Crystal, Symmetry, System, expt., Functional, Remark, Result
SrZrO3, Pnma, -, -, r²SCAN, -, electronic contribution to the dielectric constant from r2SCAN 4.25
HfTaFe3Co, R3m, -, -, r²SCAN, -, crystallographic density Dx 11.76 g cm⁻³; cohesive energy (E_coh) 5.65 eV per atom; DOS at the Fermi level 0.876 per eV per atom
potassium bromide, Fm3̄m, at the lattice parameters of RbBr, unstrained KBr (Fm-3m): band gap = 7.5 eV, GW (G0W0 from PBE), -, computed lowest direct bandgap 6.823 eV
ScGa2O3(OH)3, Cm, -, -, r²SCAN+rVV10, -, magnetic moment per atom 0.0 μB/atom
K5TlP2S, Imm2, -, -, "HSE06, on r²SCAN+rVV10's cells", -, pressure coefficient of the HSE06 band gap 148.3 meV per GPa
VBr2, P312, -, -, r²SCAN+U, -, maximum local magnetic moment 2.62 μ_B; net magnetization 0.15 T; E(lowest non-FM order) − E(FM) -72 meV per magnetic atom
AgAlSiO4, R-3m, -, -, HSE, -, computed band gap 3.8 eV
Th2SnO2, I4/mmm, -, -, GGA-PBE, -, average volume per atom 21 Å3/atom
RbTl3SnTe4, P-43n, -, -, r²SCAN+rVV10, -, formation energy from the elements -0.5 eV per atom
"as-grown Ge:Ga (Ga concentration 10^19.8 cm⁻³, growth at 900 °C)", -, -, -, "HSE (25% exact exchange in Si, 33% in Ge) defect energies with mass action", "in holes, at the solubility limit", log10 of the maximum achievable doping in cm⁻³ 20.72
bismoclite (bismuth oxychloride), -, "2D form, 1L", -, PBE+D3(BJ), -, cleaving energy 0.4 J m⁻²
SrRhN, P4₂/mmc, -, -, PBEsol with the coupling to phonons, -, electronic specific heat coefficient γ 3.48 mJ/(mol K²)
zinc-blende aluminum phosphide, -, external pressure of 3 GPa, "AlP (zincblende, F-43m) at ambient pressure: band gap = 2.41 eV (298 K, indirect)", GW (G0W0 from PBE), -, computed band gap 2.3 eV
ordered Ta₀.₅Nb₀.₅Mo, Fm3̄m, -, -, GGA-PBEsol, -, average volume per atom 16 Å3/atom
sodium telluride, Fm3̄m, +0.8% [110] uniaxial strain, -, GGA-PBEsol, -, computed lowest direct bandgap 2.000 eV
lithium magnesium borate, C2/c, -, -, r²SCAN, -, crystallographic density Dx 2.64 g cm⁻³; signed distance to the hull of all other phases (positive above) -8 meV atom⁻¹; cohesive energy (E_coh) 5.71 eV per atom
PbSiO₄, I4₁md, -, -, r²SCAN, doubtful: the cell and its end members may not have kept one structure, mixing energy relative to PbO₂ and SiO₂ in the P42/mnm structure 217.4 meV atom⁻¹
Rb3VF5, P4/mmm, -, -, r²SCAN+U, -, crystallographic density Dx 4.00 g cm⁻³; signed distance to the hull of all other phases (positive above) 4 meV atom⁻¹
InBN2, P-4m2, -1% biaxial strain in the (001) plane, -, PBE+D3, -, energy relative to the unstrained structure 2.499 meV atom⁻¹; mean in-plane normal stress in the tension-positive convention -3.768 GPa
Li₂CrHO₂, Immm, -, -, r²SCAN, -, computed band gap 1.2 eV
Rb₂Pt₃Se₄, Fmmm, temperature: 300, -, "Boltzmann equation in PET-MAD, on a structure that the potential relaxed and DFT didn't", -, "MLIP-BTE ⟨κ_lat⟩ at room temperature 0.78 W m-1 K-1; largest eigenvalue of the κl tensor at room temperature (MLIP + BTE) 1.18 W m-1 K-1; phonon thermal conductivity κph in the direction where it is lowest, from the Boltzmann equation with an ML potential at room temperature 0.19 W m-1 K-1; highest-to-lowest directional ratio of lattice thermal conductivity κl at room temperature obtained by solving the BTE with a machine learning potential (MLP) 6.16; directionally averaged lattice thermal conductivity κL of the isotopically pure crystal at room temperature from the phonon BTE with an ML potential 0.79 W m-1 K-1; mean relative phonon linewidth at room temperature (BTE, machine-learning potential) 4.0 %"
BaLaNi₂O₆, P4/mmm, -, -, SevenNet-0 (machine-learned potential), -, G_VRH 51.35 GPa; E_VRH 135.7 GPa; elastic stiffness constant C11 205.7 GPa; elastic stiffness constant C12 85.88 GPa; elastic stiffness constant C13 87.22 GPa; elastic stiffness constant C33 208.1 GPa
GdPtGeH, P6̄m2, -, -, r²SCAN, -, magnetic moment per atom 0.0 μB/atom
cubic AgIn₅S₈, -, -, "AgIn5S8 (spinel, Fd-3m): density = 4.85 g/cm³ (experimental, not X-ray)", r²SCAN, -, crystallographic density Dx 4.84 g cm⁻³; signed distance to the hull of all other phases (positive above) -13 meV atom⁻¹; cohesive energy (E_coh) 3.46 eV per atom
SbIO₆, Pn3̄, -, -, r²SCAN+rVV10, -, computed band gap 1.8 eV
RuCuAl₂, P4/mmm, -, -, GGA-PBEsol, -, lowest q = 0 optical phonon frequency ν_opt (minus sign if imaginary) 144.7 cm-1; e-ph resistivity at room temperature (I ∥ ab) 8.645 μΩ·cm; phonon-limited electrical resistivity ρc at room temperature 11.23 μΩ·cm; electron-phonon interaction constant lambda 0.315; electron MFP at room temperature 15.45 nm
Y₃ScIn₄, Im3̄m, -, -, GGA-PBE, -, crystallographic density Dx 6.21 g cm⁻³; signed distance to the hull of all other phases (positive above) 23 meV atom⁻¹; cohesive energy (E_coh) 3.71 eV per atom; DOS at the Fermi level 0.54 per eV per atom
NaSrTbCl₆, P3, "element: Na, temperature: 600, vacancies: 2", -, "PET-OMat corrected by r²SCAN, by classical dynamics", an upper limit, "log10 of the Na tracer diffusion coefficient (or its upper bound) at 600 K with 2% Na vacancies, from MD with a DFT-corrected potential -5.23 cm²/s; log₁₀ Na-ion conductivity (or upper bound) at 600 K with 2% Na vacancies from MD with a DFT-corrected potential -0.42 S/cm"
LuAP, Imma, spin-restricted, -, r²SCAN, -, average volume per atom 10 Å3/atom
CuNiAl₃, P3m1, -, -, EAM (force field), without LO-TO splitting, ω_max(Γ) 308 cm-1
LaAg₂O₄, I4₁/a, -, -, r²SCAN, -, reaction energy for O₂ evolution 0.74 eV per molecule; mass loss as O₂ in the first decomposition step 5.7 %
HfTaAlC, P3̄m1, -, -, DFT-LDA, -, N(E) within ~0.2 eV of EF 0.312 states/eV per atom